Calculated properties

crystal & space group & method & remark & result \\
\hline
VPd$_{4}$Pt$_{3}$ & Immm, #71 & r²SCAN & - & net magnetic moment μ 0.00 μ_B/atom \\
Ru$_{2}$GaB$_{2}$ & I4/mmm, #139 & r²SCAN & metallic, and in good metals electrons carry most of the heat & Pugh's ductility index (B/G) 1.88; longitudinal sound velocity v$_{L}$ 6.95 km s⁻¹; transverse sound velocity 3.88 km s⁻¹; average sound speed v$_{avg}$ 4.32 km s⁻¹; T$_{D}$ 582 K; minimum phonon thermal conductivity 1.7 W/mK \\
La$_{2}$Ni$_{4}$AsPN$_{2}$ & Amm2, #38 & SevenNet-l3i5 (machine-learned potential) & - & ΔH$_{f}$ -0.84 eV atom⁻¹ \\
LaRu2SiAs & I4mm & HSE06 & - & average DOS within approximately ±0.2 eV of the Fermi level 0.330 states/eV per atom; isotropic shear modulus μ (Hill approximation) 93.91 GPa; Hill Young's modulus E$_{H}$ 229.3 GPa; elastic stiffness coefficient c$_{11}$ 295.2 GPa; elastic stiffness coefficient c$_{12}$ 106.6 GPa; elastic stiffness coefficient c$_{13}$ 75.58 GPa \\
Ba$_{8}$SbP$_{4}$ & C2/m, #12 & r2SCAN+rVV10 & - & V$_{zz}$ at the Sb nucleus -15.3 ×10²¹ V/m²; asymmetry parameter η of the Sb EFG tensor 0.14; Sb quadrupolar coupling constant C$_{Q}$ (absolute value) 201 MHz; highest NQR transition frequency for Sb 60.0 MHz \\
Ca$_{2}$NiZn$_{3}$Ge$_{4}$ & P-4m2, #115 & r²SCAN & - & per-atom electron population of the occupied Ni(3d) states 9.0; Ni 3d-band center vs. E$_{F}$ (occupied states) -1.59 eV; per-atom electron population of the occupied Zn(3d) states 9.9; Zn 3d-band center vs. E$_{F}$ (occupied states) -7.87 eV; per-atom electron population of the occupied Ge(4s) states 1.7; Ge 4s-band center vs. E$_{F}$ (occupied states) -8.72 eV \\
Sc$_{3}$HfZr$_{2}$N$_{6}$ & C2/m, #12 & r²SCAN & metallic, and in good metals electrons carry most of the heat & Pugh's ductility index (B/G) 1.35; longitudinal sound velocity v$_{L}$ 8.30 km s⁻¹; transverse sound velocity 5.07 km s⁻¹; average sound speed v$_{avg}$ 5.60 km s⁻¹; T$_{D}$ 735 K; minimum phonon thermal conductivity 2.0 W/mK \\
LiAg2CaBr6 & P-1 & r2SCAN+rVV10 & - & volume 26.8 Å³/atom \\